Calculated properties

Mg2Cd3Se5 (I-4m2), interstitial Se; r2SCAN+rVV10 with HSE06 band edges; zero-phonon line for electron capture in charge state +1: 1.79 eV; reorganization energy for electron capture by the q = +1 defect: 0.50 eV; luminescence peak if a centre of charge +1 captures an electron radiatively: 1.29 eV; full width at half maximum of the emission band at 300 K for electron capture at charge +1: 0.39 eV
Mg2GaPN4 (Pmn21), N-site C, at (0.22, 0.81, 0.09) on the 4b Wyckoff position; r2SCAN with HSE06 band edges; zero-phonon line for electron capture in charge state 0: 2.20 eV; reorganization energy for electron capture by the q = 0 defect: 0.75 eV; mean phonon energy E_ph for capture of an electron by the 0 charge state: 78 meV; lower limit on the Huang–Rhys factor for electron capture by a center of charge 0: 9.7; classical NMP barrier (e⁻ capture, initial charge state 0): 0.70 eV; luminescence peak if a centre of charge 0 captures an electron radiatively: 1.45 eV
SrCuScSe3 (P21/m), H in an interstitial position; r2SCAN with HSE06 band edges; ZPL (h⁺ capture at q = -1): 0.77 eV; reorganization energy for hole capture by the q = -1 defect: 0.41 eV; average phonon energy for hole capture in charge state -1: 62 meV; lower-bound estimate of the Huang–Rhys parameter S for hole trapping in charge state -1: 6.6; classical barrier height E_b for nonradiative h⁺ capture at q = -1: 0.08 eV
MgHgS2 (P3m1), Mg-site Fe; r2SCAN with HSE06 band edges; ZPL (h⁺ capture at q = 0): 0.97 eV; reorganization energy for hole capture by the q = 0 defect: 0.36 eV; average phonon energy for hole capture in charge state 0: 34 meV; lower-bound estimate of the Huang–Rhys parameter S for hole trapping in charge state 0: 10.8; classical barrier height E_b for nonradiative h⁺ capture at q = 0: 0.26 eV; E_em (radiative h⁺ capture, initial charge 0): 0.61 eV
GaAl3O6 (R-3), Al-site Mg, 6c site (0, 0, 0.43); r2SCAN with HSE06 band edges (remark: further charges may be stable); zero-phonon line for electron capture in charge state 0: 5.36 eV; reorganization energy for electron capture by the q = 0 defect: 1.41 eV; mean phonon energy E_ph for capture of an electron by the 0 charge state: 69 meV; lower limit on the Huang–Rhys factor for electron capture by a center of charge 0: 20.4; classical NMP barrier (e⁻ capture, initial charge state 0): 2.77 eV; luminescence peak if a centre of charge 0 captures an electron radiatively: 3.95 eV
WMoS4 (P-3m1), W-site Fe; r2SCAN+rVV10 with HSE06 band edges (remark: further charges may be stable); zero-phonon line for electron capture in charge state 0: 0.78 eV; reorganization energy for electron capture by the q = 0 defect: 0.32 eV; mean phonon energy E_ph for capture of an electron by the 0 charge state: 37 meV; lower limit on the Huang–Rhys factor for electron capture by a center of charge 0: 8.6; classical NMP barrier (e⁻ capture, initial charge state 0): 0.16 eV; luminescence peak if a centre of charge 0 captures an electron radiatively: 0.46 eV
pyrite-type RuTe2, Ru vacancy; r2SCAN with HSE06 band edges (remark: further charges may be stable); ZPL (h⁺ capture at q = +1): 0.48 eV; reorganization energy for hole capture by the q = +1 defect: 0.12 eV; average phonon energy for hole capture in charge state +1: 18 meV; lower-bound estimate of the Huang–Rhys parameter S for hole trapping in charge state +1: 6.5; classical barrier height E_b for nonradiative h⁺ capture at q = +1: 0.27 eV; E_em (radiative h⁺ capture, initial charge +1): 0.36 eV
Ruddlesden-Popper K3Zn2F7, F-site S, Wyckoff position 4e at (0, 0, 0.31); r2SCAN with HSE06 band edges (remark: further charges may be stable); ZPL (h⁺ capture at q = -1): 3.36 eV
SrSiN2 (P21/c), interstitial N; r2SCAN with HSE06 band edges; zero-phonon line for electron capture in charge state 0: 2.20 eV; reorganization energy for electron capture by the q = 0 defect: 0.84 eV; luminescence peak if a centre of charge 0 captures an electron radiatively: 1.37 eV; full width at half maximum of the emission band at 300 K for electron capture at charge 0: 0.63 eV
Cs2SO4 (Pnma), Cs-site Ba, 4c site (0.01, 0.25, 0.2); r2SCAN with HSE06 band edges (remark: further charges may be stable); ZPL (h⁺ capture at q = 0): 5.34 eV; reorganization energy for hole capture by the q = 0 defect: 3.67 eV; average phonon energy for hole capture in charge state 0: 55 meV; lower-bound estimate of the Huang–Rhys parameter S for hole trapping in charge state 0: 66.9; classical barrier height E_b for nonradiative h⁺ capture at q = 0: 0.19 eV; E_em (radiative h⁺ capture, initial charge 0): 1.67 eV
C2H9BKN (P21/c), H vacancy, Wyckoff position 4e at (0.1, 0.54, 0.23); r2SCAN+rVV10 with HSE06 band edges (remark: further charges may be stable); zero-phonon line for electron capture in charge state +1: 2.59 eV; reorganization energy for electron capture by the q = +1 defect: 0.87 eV; mean phonon energy E_ph for capture of an electron by the +1 charge state: 79 meV; lower limit on the Huang–Rhys factor for electron capture by a center of charge +1: 11.0; classical NMP barrier (e⁻ capture, initial charge state +1): 0.85 eV; luminescence peak if a centre of charge +1 captures an electron radiatively: 1.72 eV
kesterite Cu2MgSnSe4, Sn-site Sb; r2SCAN with HSE06 band edges; ZPL (h⁺ capture at q = 0): 0.61 eV; reorganization energy for hole capture by the q = 0 defect: 0.10 eV; average phonon energy for hole capture in charge state 0: 21 meV; lower-bound estimate of the Huang–Rhys parameter S for hole trapping in charge state 0: 4.8; classical barrier height E_b for nonradiative h⁺ capture at q = 0: 0.64 eV; E_em (radiative h⁺ capture, initial charge 0): 0.51 eV